{"compound": "cubic elpasolite cesium sodium yttrium fluoride", "method": "DFT (r2SCAN)", "unit cell volume [Å³]": 731.7, "number of atoms in the cell": 40}
{"compound": "GaTi2CO2", "space_group": "R-3m", "method": "DFT (r2SCAN)", "unit cell volume (hexagonal axes) [Å³]": 205.2, "number of formula units Z": 3}
{"compound": "LaScInN3", "space_group": "Imm2", "method": "DFT (PBEsol)", "unit cell volume (Z = 2) [Å³]": 173.2}
{"compound": "tetragonal intermetallic ThUHg6", "space_group": "P4/mmm", "method": "DFT (PBE)", "cell volume V (Z = 1) [Å³]": 206.4}
{"compound": "tetragonal Ba3Mo2O5N2", "space_group": "I4/mmm", "method": "DFT (r2SCAN)", "cell volume V (24 atoms) [Å³]": 365.5}
{"compound": "trigonal indium gallium phosphide (InGa3P4)", "space_group": "P3m1", "method": "PET-MAD-S 1.6 (machine-learned potential)", "conventional cell volume [Å³]": 172.6, "number of formula units Z": 1}
{"compound": "cubic Li6OSI2", "space_group": "Fm-3m", "method": "DFT (r2SCAN)", "volume of the conventional unit cell (Z = 4) [Å³]": 684.3}
{"compound": "rhombohedral calcium tin fluoride (CaSnF6)", "space_group": "R-3", "method": "PET-OMat-S (machine-learned potential)", "cell volume (hexagonal axes, Z = 3) [Å³]": 441.3}
{"compound": "tetragonal strontium barium hafnium oxide (SrBaHf2O6)", "space_group": "P4/mmm", "method": "SevenNet-0+D3(BJ) (machine-learned potential)", "unit cell volume [Å³]": 142.9, "number of atoms in the cell": 10}
{"compound": "tetragonal Ti4FeCoPd3Sn4", "space_group": "P42mc", "method": "DFT (r2SCAN)", "cell volume V [Å³]": 468.5, "number of formula units Z": 2}
{"compound": "tetragonal lithium magnesium tin telluride (Li2MgSnTe4)", "space_group": "I-4", "method": "DFT (r2SCAN)", "unit cell volume (16 atoms) [Å³]": 529.6}
{"compound": "hexagonal intermetallic TaNi5", "space_group": "P-62m", "method": "EAM (force field)", "conventional cell volume (Z = 1) [Å³]": 69.76}
{"compound": "monoclinic K2Au2I3Cl", "space_group": "Cm", "method": "DFT (PBEsol)", "volume of the unit cell [Å³]": 787.4, "number of formula units Z": 2}
{"compound": "Au2Si", "space_group": "Pna21", "method": "DFT (r2SCAN)", "volume of the unit cell (12 atoms) [Å³]": 220.7}
{"compound": "AlB2-type HfB2", "space_group": "P6/mmm", "method": "DFT (LDA)", "conventional cell volume [Å³]": 28.67, "number of formula units Z": 1}
{"compound": "tetragonal intermetallic MgSm2Y", "space_group": "P4mm", "method": "hybrid DFT (HSE06)", "cell volume (Z = 1) [Å³]": 151.6}
{"compound": "hexagonal chromium mononitride", "space_group": "P-6m2", "method": "MS-B86bl", "cell volume [Å³]": 15.98, "number of atoms in the cell": 2}
{"compound": "orthorhombic BiSbSe3", "space_group": "Pnma", "method": "PBE+D3(BJ)", "cell volume [Å³]": 537.6, "number of formula units Z": 4}
{"compound": "CsKSnCl6", "space_group": "F-43m", "method": "DFT (PBE)", "cell volume (Z = 4) [Å³]": 1163, "volume per atom [Å³]": 32.32}
{"compound": "hexagonal La2Ni2AsP", "space_group": "P-6m2", "method": "hybrid DFT (HSE06)", "volume of the conventional unit cell [Å³]": 118.0, "number of atoms in the cell": 6}
{"compound": "orthorhombic In3PAs2", "space_group": "Imm2", "method": "DFT (PBEsol)", "conventional cell volume [Å³]": 327.2, "number of formula units Z": 2, "volume per atom [Å³]": 27.27}
{"compound": "orthorhombic La3GaOS5", "space_group": "Pnma", "method": "DFT (r2SCAN)", "volume of the unit cell (40 atoms) [Å³]": 880.4}
{"compound": "tetragonal pentavanadium trisilicide", "space_group": "I4/mcm", "method": "DFT (r2SCAN)", "volume of the conventional unit cell [Å³]": 410.9, "number of formula units Z": 4}
{"compound": "BeMg4SSe4", "space_group": "R3m", "method": "r2SCAN+D4+SOC", "volume of the conventional unit cell (hexagonal axes) [Å³]": 704.0, "number of formula units Z": 3, "volume per atom [Å³]": 23.46}
{"compound": "TiTaRe2", "space_group": "R-3m", "method": "DFT (r2SCAN)", "cell volume (hexagonal axes) [Å³]": 374.2, "number of formula units Z": 6}
{"compound": "orthorhombic LiSbSe2", "space_group": "Cmme", "method": "PET-OMat-S (machine-learned potential)", "cell volume V [Å³]": 751.5, "number of formula units Z": 8}
{"compound": "CsCl-type PdIn", "method": "DFT (r2SCAN)", "volume of the unit cell [Å³]": 34.90, "number of formula units Z": 1, "volume per atom [Å³]": 17.45}
{"compound": "Co3Ni5", "space_group": "Cmmm", "method": "DFT (r2SCAN)", "unit cell volume (16 atoms) [Å³]": 169.9, "volume per atom [Å³]": 10.62}
{"compound": "Heusler Co2VSi", "method": "DFT (LDA)", "unit cell volume (16 atoms) [Å³]": 171.0, "volume per atom [Å³]": 10.69}
{"compound": "Ti10Zn8AlGa", "space_group": "I4/mmm", "method": "DFT (PBEsol)", "conventional cell volume [Å³]": 596.9, "number of atoms in the cell": 40, "volume per atom [Å³]": 14.92}
{"compound": "tetragonal gadolinium cuprate", "space_group": "I4/mmm", "method": "DFT (PBEsol)", "unit cell volume [Å³]": 175.0, "number of atoms in the cell": 14, "volume per atom [Å³]": 12.50}
{"compound": "InAl3As4", "space_group": "Pmm2", "method": "DFT (PBEsol)", "unit cell volume [Å³]": 192.2, "number of atoms in the cell": 8, "volume per atom [Å³]": 24.03}